Calculated properties

crystal; space group; system; theory; remark; result; experiment
Rb2HgV2O7; R-3m; -; r²SCAN; -; "electron effective mass in the ab plane 5.8 mₑ; me*[001] 0.86 mₑ"; -
V5Mo4Au; P4/mmm; -; r²SCAN; -; "shear modulus μ 72.5 GPa; E 195 GPa; lateral contraction ratio ν 0.35; crystal density 9.48 g/cc; B 213 GPa; elastic anisotropy (universal index) 0.50"; -
BaCa2Y6O12; P-6; electrons; HSE06 + spin-orbit coupling; -; "maximum PF/τ at room temperature 11 ×10¹⁰ W/(m K² s); maximum PF/τ at 600 K 19 ×10¹⁰ W/(m K² s); maximum PF/τ at 900 K 25 ×10¹⁰ W/(m K² s)"; -
C20H26N4O6; P-1; -; r2SCAN+rVV10; -; theoretical bandgap energy 3.3 eV; -
RbScGeBr6; P312; (11-20) surface, 14.0 Å film; r²SCAN; doubtful: it includes the strain energy of another functional's geometry; surface energy 0.1 J/m^2; -
orthorhombic Na2SiN2; Pbcn; -; r²SCAN; -; "hull distance 0.0 meV/atom; cohesive energy of the solid 4.05 eV atom⁻¹; crystal density 2.74 g/cc"; -
monoclinic Cs3KAg2As2; Pm; -; TPSS; -; harmonic mean of the directional hole effective masses 1.925 mₑ; -
triclinic Ni3ZnSi2; P1; -; r²SCAN; -; "crystal density 7.30 g/cc; energy above the convex hull of competing phases 16 meV/atom; cohesive energy of the solid 4.56 eV atom⁻¹; density of states at the Fermi level 0.32 per eV per atom"; -
orthorhombic ZrAuZnSn; Pmmm; -; r²SCAN; -; bulk modulus K 117 GPa; -
rhombohedral MgBiO3; R3; -; HSE06; -; theoretical minimum vertical band gap 2.632 eV; -
RhCu2Ga; P4/mmm; +1% uniaxial strain along [110]; SevenNet-0 (machine-learned potential); -; "energy difference ΔE with respect to the unstrained lattice 0.539 meV/atom; tension-positive uniaxial stress 1.301 GPa"; -
antiperovskite tetrairon mononitride; -; -; r2SCAN+rVV10; -; net magnetic moment μ 2.2 Bohr magnetons per atom; saturation moment per atom = 1.78 μB (cubic, low temperature)